Computed values

PBEsol run on Au6AlSe2 [P21/m, No. 11] finished: unit cell volume (Z = 2) = 358.2 Å³
r²SCAN run on Sr2In6Si [P-3m1, No. 164] finished: unit cell volume (9 atoms) = 244.3 Å³
r²SCAN run on GaAlPSb [Pmc21, No. 26] finished: unit cell volume = 195.8 Å³, number of atoms in the cell = 8
PBE run on AlSc2N3 [P-3m1, No. 164] finished: unit cell volume (Z = 1) = 62.90 Å³